r2SCAN+rVV10 predicts that C3H9N9O2 (P21) has a cell volume V (46 atoms) of 394.2 Å³ and a volume per atom of 8.570 Å³.
vdW-DF2 predicts that Cd4HgS2Se3 (No. 160) has a unit cell volume (hexagonal axes) of 926.1 Å³ and a number of formula units Z of 3.
r2SCAN+rVV10 gives AlHI2 (No. 4) a unit-cell volume (8 atoms) of 261.5 Å³.
r²SCAN gives InAsO3 (No. 160) a conventional cell volume (hexagonal axes, 15 atoms) of 233.7 Å³.
r2SCAN+rVV10 predicts that Zr4P3Te2 (No. 166) has a volume of the unit cell (hexagonal axes, 27 atoms) of 599.9 Å³ and a volume per atom of 22.22 Å³.
SCAN+rVV10 predicts that PdSnSe4 (No. 14) has a cell volume V of 286.3 Å³ and a number of formula units Z of 2.
PBE+D3(BJ) predicts that VSnSe4 (No. 164) has a unit cell volume of 134.3 Å³ and a number of atoms in the cell of 6.
LDA predicts that AlB2N3 (Cm) has a volume of the unit cell of 105.0 Å³ and a number of atoms in the cell of 12.
AM05 predicts that Mo2IrRh (No. 25) has a volume of the conventional unit cell (Z = 1) of 57.29 Å³.
PBEsol predicts that HfRuPtSi2 (No. 119) has a unit cell volume of 152.2 Å³, a number of formula units Z of 2 and a volume per atom of 15.22 Å³.
r²SCAN gives Ni3S4 (Fd-3m) a volume of the conventional unit cell of 835.5 Å³ and a number of formula units Z of 8.
r²SCAN predicts that Nb3Ru (No. 63) has a cell volume V (16 atoms) of 267.2 Å³.
SevenNet-l3i5 (machine-learned potential) gives TiF3 (No. 221) a unit cell volume (Z = 1) of 61.58 Å³.
r2SCAN+rVV10 predicts that NaCl-type LaN has a conventional cell volume of 148.0 Å³, a number of atoms in the cell of 8 and a volume per atom of 18.50 Å³.
r²SCAN gives TiSn (No. 191) a unit-cell volume of 135.9 Å³ and a number of formula units Z of 3.
r2SCAN+rVV10 gives Li2Br3(ClO4) (No. 3) a volume of the unit cell of 203.7 Å³, a number of formula units Z of 1 and a volume per atom of 20.37 Å³.
r²SCAN gives CaCuZnGe2 (No. 119) a volume of the conventional unit cell (10 atoms) of 180.2 Å³.
optB88-vdW gives SnCdO2 (P4mm) a unit-cell volume of 69.00 Å³, a number of atoms in the cell of 4 and a volume per atom of 17.25 Å³.
LDA gives YAl2N3 (No. 36) a cell volume V (24 atoms) of 288.5 Å³.
SevenNet-0 (machine-learned potential) gives TiNbO4 (No. 88) a unit cell volume of 251.5 Å³ and a number of atoms in the cell of 24.
PBEsol predicts that B2 LuPd has a unit cell volume of 38.92 Å³, a number of formula units Z of 1 and a volume per atom of 19.46 Å³.
MACE-MPA-0 (machine-learned potential) predicts that BaRhSO6 (No. 149) has a unit cell volume of 124.9 Å³, a number of formula units Z of 1 and a volume per atom of 13.87 Å³.
r²SCAN predicts that AuInS2 (No. 115) has a unit-cell volume (4 atoms) of 96.62 Å³.
r²SCAN gives YPb3 (No. 221) a volume of the unit cell of 114.8 Å³, a number of formula units Z of 1 and a volume per atom of 28.70 Å³.
PBE+D3(BJ) gives PbCdSeTe (No. 160) (remark: doubtful) a volume of the conventional unit cell (hexagonal axes, Z = 3) of 423.1 Å³.
r²SCAN predicts that Fr3CsPt2H4 (No. 38) has a volume of the conventional unit cell of 548.9 Å³, a number of atoms in the cell of 20 and a volume per atom of 27.45 Å³.
PET-OMat-S (machine-learned potential) gives Al4BNAs4 (No. 160) a unit cell volume (hexagonal axes, Z = 3) of 562.8 Å³.
r²SCAN predicts that AlOF (No. 65) has a volume of the unit cell of 111.5 Å³ and a number of formula units Z of 4.
r²SCAN gives Cu3AsS4 (No. 38) a unit cell volume (Z = 2) of 294.6 Å³.
BEEF-vdW predicts that hexagonal NbSi2 has a unit cell volume of 131.9 Å³ and a number of formula units Z of 3.
r²SCAN gives BeCN2 (No. 67) a cell volume V (16 atoms) of 186.1 Å³.
SevenNet-l3i5 (machine-learned potential) gives CoSbO4 (No. 119) a unit cell volume (Z = 2) of 148.8 Å³.